We ran r²SCAN on CuAl with nickel occupying 2 out of 10 copper sites and lead occupying 2 out of 10 aluminum sites (remark: it fails the test of stability) and found that its excess volume relative to the pure elements is -2.98 %, its formation enthalpy ΔHf is -0.166 eV/atom and its energy above the convex hull of competing phases is 0.15 eV/atom. When AuSn4 with platinum occupying 1 out of 4 gold sites and antimony occupying 2 out of 16 tin sites is calculated with r²SCAN, the excess volume relative to the pure elements is -1.99 %, the formation enthalpy ΔHf is -0.111 eV/atom and the energy above the convex hull of competing phases is 0.055 eV/atom. When CuSn with Bi on 2 of 10 Sn sites is calculated with r²SCAN, the excess volume relative to the pure elements is -6.04 %, the formation enthalpy ΔHf is -0.00375 eV/atom and the energy above the convex hull of competing phases is 0.037 eV/atom. When crystalline Au3Zn is calculated with r²SCAN, the excess volume relative to the pure elements is -0.828 %, the formation enthalpy ΔHf is -58.0 kJ/mol, the energy above the convex hull of competing phases is -15.6 kJ/mol, the elastic modulus is 88.9 GPa, the bulk modulus (K) is 144 GPa and the modulus of elasticity in shear is 32 GPa. When crystalline AuPb2 is calculated with r²SCAN, the excess volume relative to the pure elements is -1.48 %, the formation enthalpy ΔHf is -23.61 kJ/mol, the energy above the convex hull of competing phases is -5.4 kJ/mol, the elastic modulus is 33.1 GPa, the bulk modulus (K) is 63 GPa and the modulus of elasticity in shear is 12 GPa. When Au9In4 with copper occupying 14 out of 36 gold sites and zinc occupying 6 out of 16 indium sites is calculated with r²SCAN, the excess volume relative to the pure elements is -4.93 %, the formation enthalpy ΔHf is -0.150 eV/atom and the energy above the convex hull of competing phases is 0.016 eV/atom. We ran r²SCAN on Au5Sn with copper occupying 8 out of 20 gold sites and zinc occupying 1 out of 4 tin sites and found that its excess volume relative to the pure elements is -3.42 %, its formation enthalpy ΔHf is -0.0455 eV/atom and its energy above the convex hull of competing phases is 0.0579 eV/atom. We ran r²SCAN on Ag9In4 with gold occupying 7 out of 36 silver sites and antimony occupying 3 out of 16 indium sites (remark: it fails the test of stability) and found that its excess volume relative to the pure elements is -5.84 %, its formation enthalpy ΔHf is -0.0600 eV/atom and its energy above the convex hull of competing phases is 0.061 eV/atom. When Pd3Bi is calculated with r²SCAN, the excess volume relative to the pure elements is -15.35 %, the formation enthalpy ΔHf is -96.56 kJ/mol, the energy above the convex hull of competing phases is -6.56 kJ/mol, the elastic modulus is 84.200 GPa, the bulk modulus (K) is 137.9 GPa and the modulus of elasticity in shear is 30.1 GPa. When CuAl:Fe (2 Fe_Cu per 10 Cu sites) is calculated with r²SCAN, the excess volume relative to the pure elements is -0.492 %, the formation enthalpy ΔHf is -0.216 eV/atom and the energy above the convex hull of competing phases is 0.0078 eV/atom. We ran r²SCAN on Au5Zn8:Cu (4 Cu_Au per 10 Au sites) and found that its excess volume relative to the pure elements is -2.44 %, its formation enthalpy ΔHf is -0.184 eV/atom and its energy above the convex hull of competing phases is -0.013 eV/atom. When Cu5Sn4 with silver occupying 2 out of 15 copper sites and aluminum occupying 2 out of 12 tin sites is calculated with r²SCAN, the excess volume relative to the pure elements is -4.07 %, the formation enthalpy ΔHf is -0.0317 eV/atom and the energy above the convex hull of competing phases is 0.057 eV/atom. We ran r²SCAN on Cu2Al3:Pd (4 Pd_Cu per 8 Cu sites) and found that its excess volume relative to the pure elements is 3.17 %, its formation enthalpy ΔHf is -0.522 eV/atom and its energy above the convex hull of competing phases is -0.021 eV/atom. We ran r²SCAN on NiBi2:Sb (3 Sb_Bi per 16 Bi sites) and found that its excess volume relative to the pure elements is -13.2 %, its formation enthalpy ΔHf is 0.00323 eV/atom and its energy above the convex hull of competing phases is 0.067 eV/atom. We ran r²SCAN on PdSn3:Ag (4 Ag_Pd per 8 Pd sites) and found that its excess volume relative to the pure elements is -2.60 %, its formation enthalpy ΔHf is -0.121 eV/atom and its energy above the convex hull of competing phases is 0.038 eV/atom. We ran r²SCAN on Ag3Sn with platinum occupying 4 out of 18 silver sites and bismuth occupying 1 out of 6 tin sites (remark: it fails the test of stability) and found that its excess volume relative to the pure elements is -6.66 %, its formation enthalpy ΔHf is -0.110 eV/atom and its energy above the convex hull of competing phases is 0.12 eV/atom.